DFT results

NiIr2Ru5 (space group R-3m) by MACE-MPA-0 (machine-learned potential) => unit cell volume (hexagonal axes, 24 atoms) 338.6 Å³
Pb3Ru4Si (space group R3) by PBEsol => conventional cell volume (hexagonal axes) 413.8 Å³, number of atoms in the cell 24